Simulation summary

[DFT (r2SCAN)] PdCuAl2 (space group Fm-3m): volume of the conventional unit cell (16 atoms) = 217.4 Å³
[DFT (r2SCAN)] ordered In0.2Al0.8Sb (space group I-4, No. 82): volume of the conventional unit cell (20 atoms) = 609.4 Å³, volume per atom = 30.47 Å³
[DFT (r2SCAN)] PdSeTe (space group P21/m, No. 11): volume of the conventional unit cell (Z = 2) = 136.3 Å³, volume per atom = 22.72 Å³
[DFT (LDA)] HgSb2Si (space group R3m, No. 160): volume of the conventional unit cell (hexagonal axes, Z = 3) = 359.7 Å³, volume per atom = 29.98 Å³
[DFT (r2SCAN)] B5Rh14 (space group Cm, No. 8): volume of the conventional unit cell (38 atoms) = 453.7 Å³
[r2SCAN+rVV10] GaS15Se3TaW8 (space group P-3m1, No. 164): volume of the conventional unit cell (56 atoms) = 1090 Å³, volume per atom = 19.47 Å³
[DFT (r2SCAN)] Li4Pd3 (space group I4/mmm, No. 139): volume of the conventional unit cell (Z = 2) = 187.7 Å³
[DFT (r2SCAN)] zircon-type O4ScV: volume of the conventional unit cell = 283.4 Å³, number of atoms in the cell = 24, volume per atom = 11.81 Å³